Computed values

According to the study of adsorption in HSE06+D4 (starting from r2SCAN's structures), the (11-20) surface of NaOCN (R3m) has an E_ads(H) from HSE06+D4 of 1.21 eV.
At the r2SCAN+rVV10 level, As3GeLa8Te4 (R-3m) shows an As quadrupolar coupling magnitude of 8.18 MHz and a highest As NQR frequency of 4.43 MHz.
At the TPSS level, AlPtRuTi (P4mm) shows a volume per atom of 14.5 A^3/atom.
According to r2SCAN+U, BaFe3Mn3O11 (Cmcm) has an electric field gradient (EFG) Vzz at barium nuclei of -9.21 ×10²¹ V/m², an electric field gradient asymmetry η at the barium nucleus of 0.09, a Ba quadrupolar coupling magnitude of 52.6 MHz and a highest Ba NQR frequency of 26.3 MHz.
At the r²SCAN level, AgCl5CuTl2 (Cmc2_1) shows an average spin moment ms per Cu site including the moments it induces of 0.60 Bohr magnetons.
At the r2SCAN+rVV10 level, CoPdSb6 (C2/m) shows a Js of 0.020 T and a spin polarization ratio at the Fermi level of -4 %.
According to r²SCAN, the (101) surface plane of D023 titanium trialuminide (I4/mmm) (Al termination above Al, Al and Ti and, on the other side, Al termination above Al and Ti) has a surface energy γ̄ (mean of top and bottom surfaces) of 1.95 J m⁻² and a tensile surface stress averaged over both faces and all in-plane directions of 2.0 N/m.
According to r²SCAN, a self-trapped hole in Al4TiO8 (C2/m) has a polaron self-trapping energy of 1.10 eV, a level energy relative to the VBM (E − E_VBM) of 2.57 eV, a lattice distortion energy of 1.47 eV and an activation energy for hopping of 0.44 eV.
According to HSE06+SOC, electrons in GaP3Sr3 (Cmce) has a Seebeck coefficient at 600 K and a carrier concentration of 1e+18 cm⁻³ of -506 μV K⁻¹, a Seebeck coefficient at 600 K and a carrier concentration of 1e+19 cm⁻³ of -310 μV K⁻¹, a Seebeck coefficient at 600 K and a carrier concentration of 1e+20 cm⁻³ of -140 μV K⁻¹ and a Seebeck coefficient at 600 K and a carrier concentration of 1e+21 cm⁻³ of -57 μV K⁻¹.
According to PBEsol+DMFT, N2ScV (R-3m) has a largest screened d-shell local moment in the paramagnetic phase of 0.501 Bohr magnetons, a largest instantaneous d-electron local moment of 1.793 Bohr magnetons and a quasiparticle mass enhancement factor m*/mb of 1.606.
According to r2SCAN+U+SOC, holes in YCoO3 (Pnma) (remark: The holes are so heavy that they may hop rather than move in bands, which the calculation assumes) has a maximum power factor divided by relaxation time at 300 K of 24 ×10¹⁰ W/(m K² s), a maximum power factor divided by relaxation time at 600 K of 25 ×10¹⁰ W/(m K² s) and a maximum power factor divided by relaxation time at 900 K of 24 ×10¹⁰ W/(m K² s).
At the HSE06 level, BiCa3Pb6Sb2 (C2/m) shows a volume per atom of 29.7 A^3/atom.